Computed values

Ag2BGaSe4 (#82), Al_Ga center, site fraction 1/4; r²SCAN; substitution energy E_sub -0.75 eV